Q: What does r2SCAN give for Ti(PO4)F in C2/c (at 600 K)?
A: The cubic forces at classical thermal displacements percent of harmonic is 19, the four phonon percent of heat carrying phonons scattering is 21 and the tunnelling percent of conductivity is 22.

Task: estimate the r2SCAN+U result for MgFe(CO$_3$)$_2$ in P$\bar{1}$ (T/K = 300).
Answer: cubic forces at classical thermal displacements percent of harmonic 13, four phonon percent of heat carrying phonons scattering 8 and tunnelling percent of conductivity 3

Q: What does r2SCAN give for BaGeB2Se6 in P1 (at 300 K)?
A: The cubic forces at classical thermal displacements percent of harmonic is 16, the four phonon percent of heat carrying phonons scattering is 6 and the tunnelling percent of conductivity is 4.

Q: What does r2SCAN give for K$_3$Ca$_2$RuO$_6$ in C2/m (T/K = 600)?
A: The cubic forces at classical thermal displacements percent of harmonic is 25, the four phonon percent of heat carrying phonons scattering is 15 and the tunnelling percent of conductivity is 16.

Task: estimate the r2SCAN result for RbTi$_2$(PO$_4$)$_3$ in R$\bar{3}$c (T/K = 600).
Answer: cubic forces at classical thermal displacements percent of harmonic 19, four phonon percent of heat carrying phonons scattering 30 and tunnelling percent of conductivity 63

Q: What does r2SCAN+U give for rhombohedral CoZrF$_6$ (T/K = 300)?
A: The cubic forces at classical thermal displacements percent of harmonic is 21, the four phonon percent of heat carrying phonons scattering is 23 and the tunnelling percent of conductivity is 16.

Q: What does r2SCAN give for L12 Ni$_3$Cu (T/K = 300)?
A: The cubic forces at classical thermal displacements percent of harmonic is 16, the four phonon percent of heat carrying phonons scattering is 14 and the tunnelling percent of conductivity is 1.

Task: estimate the r2SCAN+U result for SrNi2O4 in P21/m (at 600 K).
Answer: cubic forces at classical thermal displacements percent of harmonic 21, four phonon percent of heat carrying phonons scattering 8 and tunnelling percent of conductivity 23

Task: estimate the r2SCAN result for AgAlCr$_4$S$_8$ in F$\bar{4}$3m (T/K = 600).
Answer: cubic forces at classical thermal displacements percent of harmonic 23, four phonon percent of heat carrying phonons scattering 11 and tunnelling percent of conductivity 6

Task: estimate the r2SCAN result for CuAuAl2O4 in P-6m2 (at 600 K).
Answer: cubic forces at classical thermal displacements percent of harmonic 19, four phonon percent of heat carrying phonons scattering 13 and tunnelling percent of conductivity 3

Q: What does r2SCAN give for Ti7NbN8 in Fm-3m (at 600 K)?
A: The cubic forces at classical thermal displacements percent of harmonic is 20 and the four phonon percent of heat carrying phonons scattering is 28.

Q: What does r2SCAN give for Zn(IO3)2 in P21 (at 300 K)?
A: The cubic forces at classical thermal displacements percent of harmonic is 16, the four phonon percent of heat carrying phonons scattering is 10 and the tunnelling percent of conductivity is 19.

Task: estimate the r2SCAN result for CoGe2 in Cmce (at 300 K).
Answer: cubic forces at classical thermal displacements percent of harmonic 18, four phonon percent of heat carrying phonons scattering 5 and tunnelling percent of conductivity 5

Task: estimate the r2SCAN+U result for ZnCrP2O7 in P-1 (at 300 K).
Answer: cubic forces at classical thermal displacements percent of harmonic 13, four phonon percent of heat carrying phonons scattering 18 and tunnelling percent of conductivity 19

Task: estimate the r2SCAN result for La2Pd2O5 in P42/m (at 300 K).
Answer: cubic forces at classical thermal displacements percent of harmonic 16, four phonon percent of heat carrying phonons scattering 3 and tunnelling percent of conductivity 4

Task: estimate the r2SCAN result for PdAs$_2$ in C2/c (T/K = 300).
Answer: cubic forces at classical thermal displacements percent of harmonic 15, four phonon percent of heat carrying phonons scattering 11 and tunnelling percent of conductivity 0.00